r2SCAN gives TaAuN2 [R-3m] a unit-cell volume (hexagonal axes) of 160.3 Å³ and a number of formula units Z of 3.
r2SCAN gives Sn5SiN8 [R-3m] a volume of the unit cell (hexagonal axes) of 519.5 Å³ and a number of formula units Z of 3.
PBEsol predicts that InAlP2 [P-4m2] has a cell volume V of 91.01 Å³, a number of formula units Z of 1 and a volume per atom of 22.75 Å³.
PET-OMat-S (machine-learned potential) gives AlHf2N3 [Immm] a unit cell volume (Z = 2) of 129.3 Å³ and a volume per atom of 10.78 Å³.
r²SCAN+rVV10 predicts that IrTe6I3 [R-3c] has a unit cell volume (hexagonal axes, 60 atoms) of 2067 Å³ and a volume per atom of 34.45 Å³.
PET-OMat-S (machine-learned potential) gives Ni2SmP2 [Fmmm] a conventional cell volume (20 atoms) of 291.0 Å³ and a volume per atom of 14.55 Å³.
r2SCAN gives Be2PF [R-3m] a unit cell volume (hexagonal axes, 12 atoms) of 155.5 Å³.
r²SCAN+D3(BJ)-ATM+SOC predicts that YAgTe2 [P212121] has a unit-cell volume of 471.8 Å³, a number of formula units Z of 4 and a volume per atom of 29.49 Å³.
PET-OMAD-S (machine-learned potential) predicts that KNa2Au3P2 [R-3m] has a unit cell volume (hexagonal axes) of 544.4 Å³ and a number of atoms in the cell of 24.
PBEsol predicts that CoBaO2H [P4/mmm] has a unit cell volume (Z = 1) of 56.46 Å³.
r2SCAN predicts that Gd4Ba3O9 [R32] has a cell volume V (hexagonal axes) of 850.1 Å³, a number of atoms in the cell of 48 and a volume per atom of 17.71 Å³.
AM05 gives SnSr2O4 [Fddd] a cell volume of 995.0 Å³, a number of formula units Z of 8 and a volume per atom of 17.77 Å³.